First-principles data

Calculations on V2Mg2CuO8 (P2_1/c) with r²SCAN+SOC yield a total spin magnetisation (μ₀M_spin) of 0.08 T.

With DFT-r2SCAN, we obtain for Sr2N2H (C2/c) (remark: without LO-TO splitting) a highest phonon wavenumber at q = 0 (without LO–TO splitting) of 1256 cm^-1.